According to r2SCAN+rVV10, LaRhBi$_{2}$ (P4/nmm) has a plasma energy ħω_p of 4.27 eV, a √⟨v_F²⟩ of 5.91 ×10⁵ m/s, a ρ·λ of 17.5 ×10⁻¹⁶ Ω m², an ω$_{p}$,min of 2.87 eV, a highest plasma frequency ω$_{p}$ in any direction of 4.83 eV and a product of resistivity and electron mean free path along the most favourable axis of 14.2 ×10⁻¹⁶ Ω m².
At the r2SCAN+rVV10 level, a WN(0001)/InF$_{3}$(01$\bar{1}$2) stack shows a shortest distance across the interface of 2.04 Å and an interface dipole of -0.08 eV.
At the r²SCAN level, LaPtIn (P-62m) shows an average La Bader charge of 1.51 e, an average Pt Bader charge of -1.60 e and an average In Bader charge of 0.09 e.
At the r²SCAN level, TbTaO4 (C2/c) shows a shear modulus of 77.6 GPa, a Young's modulus of elasticity of 202 GPa, a Poisson ratio (ν) of 0.30, a volumetric mass density of 9.04 g/cm³, a bulk modulus B of 164 GPa and an A^U of 0.29.